Task: estimate the r2SCAN meta-GGA result for the Ni-Zn-Ga compound Ni5ZnGa2 [Cmmm].
Answer: bulk elastic modulus 188 GPa

Task: estimate the r2SCAN meta-GGA result for the strontium bismuth vanadium oxide SrBi6V4O20 [P-1].
Answer: Sr-site Vzz 4.19 ×10²¹ V/m², EFG asymmetry parameter η at the Sr site 0.90, unsigned quadrupole coupling constant (QCC) of Sr 30.9 MHz and highest-frequency Sr NQR line 4.80 MHz

Task: estimate the PET-OMat-S (machine-learned potential) result for the copper sulfide CuS [P63mc].
Answer: min. optical phonon freq. at Γ (imag. as negative) 22.02 cm^-1

Task: estimate the mBEEF result for Sc2Mn2CoAl [C2/m] (remark: doubtful: it includes the strain energy of another functional's geometry).
Answer: ΔH_mix relative to Sc2Mn3Al (R-3m) and Sc2Co3Al (R-3m) -57.60 meV/atom

Q: What does r2SCAN+rVV10 give for the Ca-Hg compound CaHg3 [P63/mmc]?
A: The bulk elastic modulus is 50 GPa.

Task: estimate the r2SCAN meta-GGA result for the Ca-Mg-Zn compound Ca5Mg2Zn [Pbam].
Answer: electron occupation of the 3d subshell per zinc atom 10 and EF-referenced center of mass of the occupied Zn 3d partial DOS -7.06 eV

Q: What does r2SCAN meta-GGA give for the (120) surface plane of strontium manganese oxide Sr2Mn2O5 [Pbam]?
A: The specific surface energy is 1.2 J m⁻².

Task: estimate the r2SCAN meta-GGA result for WAlB [Cmcm] (remark: without LO-TO splitting).
Answer: highest Γ-point phonon frequency 749 cm^-1

Q: What does r2SCAN meta-GGA give for ordered Mg0.5Hg0.5S [P-4m2] (uniaxial ε_[100] = -3%, ε⊥ = 0) (remark: without LO-TO splitting)?
A: The highest Γ-point phonon frequency is 369 cm^-1.

Task: estimate the HSE06 hybrid DFT result for the magnesium indium selenide MgIn2Se4 [I-42m] ((110) plane strained biaxially by +0.8%).
Answer: min. optical phonon freq. at Γ (imag. as negative) 65.60 cm^-1

Q: What does PBEsol+DMFT give for a neutral missing Zn atom (v(Zn)) in Sr2MnZnO2S2 [Cm] (32-site supercell)?
A: The long-time d-shell moment in the paramagnet (maximum over sites) is 4.688 μ_B and the largest instantaneous d-shell magnetic moment is 4.724 μ_B.

Q: What does r2SCAN meta-GGA give for the Sr-Mg-In-Ga compound Sr2MgIn3Ga4 [P-4m2]?
A: The ωp is 4.14 eV, the square root of the mean-square Fermi velocity is 7.88 ×10⁵ m/s, the ρ·λ is 24.6 ×10⁻¹⁶ Ω m², the minimum plasma frequency is 2.28 eV, the maximum plasma frequency is 4.81 eV and the product of bulk resistivity and mean free path (ρ0λ) along the optimal axis is 18.8 ×10⁻¹⁶ Ω m².

Q: What does DFT-LDA give for Sc3Hf4NbN8 [P4/mmm]?
A: The net spin moment is 0.0 μB per atom.

Task: estimate the r2SCAN meta-GGA result for Zr2MnB2 [P4/mbm].
Answer: atomic volume 13 Å³ per atom

Task: estimate the r2SCAN meta-GGA result for Ti3MoPt [Cmcm] (remark: metallic, and in good metals electrons carry most of the heat).
Answer: bulk/shear modulus ratio 2.10, speed of sound (longitudinal) 5.64 km s⁻¹, sound velocity vT (shear mode) 3.04 km s⁻¹, vm 3.40 km s⁻¹, ΘD 405 K and amorphous limit of the lattice thermal conductivity 1.0 W/m-K

Task: estimate the r2SCAN+rVV10 result for the thallium lead mercury chloride TlPbHgCl5 [C2/c].
Answer: electron occupation of the 5d subshell per mercury atom 10, centre of gravity of the occupied Hg 5d states with respect to the top of the valence band -5.66 eV, electron occupation of the 3p subshell per chlorine atom 5.5 and centre of gravity of the occupied Cl 3p states with respect to the top of the valence band -1.85 eV

Task: estimate the the study of adsorption in BEEF-vdW (on RPBE's structures) result for ordered Hf0.125Zr0.875(11-20) surface [P-6m2] (slab: large).
Answer: BEEF-vdW ensemble standard deviation of the CO adsorption energy 0.37 eV

Task: estimate the r2SCAN meta-GGA result for CdSiP2 chalcopyrite.
Answer: r2SCAN band gap without spin-orbit coupling 1.60 eV
Measurements on it find a band gap of 2.2 eV.

Task: estimate the r2SCAN meta-GGA result for the Ti-Ta-Mn compound Ti3TaMn [C2/m].
Answer: interband part of Im ε(ω) at a photon energy of 0.5 eV 86, interband part of Im ε(ω) at a photon energy of 0.75 eV 50, interband part of Im ε(ω) at a photon energy of 1 eV 32, interband part of Im ε(ω) at a photon energy of 1.25 eV 29, interband part of Im ε(ω) at a photon energy of 1.5 eV 29 and interband part of Im ε(ω) at a photon energy of 2 eV 30

Task: estimate the WC result for ordered Sn0.125Si0.875 [Amm2] (uniaxial [001] strain of +1.5%) (remark: doubtful: the gap is so narrow that the bands may be crossed or inverted).
Answer: calculated band gap 0.1 eV

Q: What does r2SCAN meta-GGA give for RbSO2F [P21/m]?
A: The F-site Vzz is 17.0 ×10²¹ V/m² and the EFG asymmetry parameter η at the F site is 0.03.

Q: What does r2SCAN+rVV10 give for melt-quenched amorphous SiC:H (31 at.% Si, 43 at.% C and 26 at.% H, ρ = 2.373 g/cm³) (remark: a learned potential made the glass; this method failed its lab check; its conductivities tend to be low)?
A: The AF thermal conductivity at 100 K is 0.411 W/m-K, the AF thermal conductivity at 150 K is 0.647 W/m-K, the AF thermal conductivity at 200 K is 0.819 W/m-K, the AF thermal conductivity at 250 K is 0.942 W/m-K, the AF thermal conductivity at 400 K is 1.15 W/m-K and the AF thermal conductivity at 500 K is 1.21 W/m-K.

Q: What does PBE0 give for Na2CdGe2Se6 [Cc]?
A: The ΔEf is -0.7 eV atom⁻¹.

Task: estimate the r2SCAN+rVV10 result for melt-quenched amorphous Li–O–Ge (20 at.% Li, 56.7 at.% O and 23.3 at.% Ge) (remark: a learned potential made the glass).
Answer: Cahill-Pohl minimum thermal conductivity at 300 K 0.96 W/m-K, high-temperature limit of the Cahill-Pohl minimum thermal conductivity 1.1 W/m-K, P-wave velocity VP 4.83 km s⁻¹ and shear sound velocity 2.65 km s⁻¹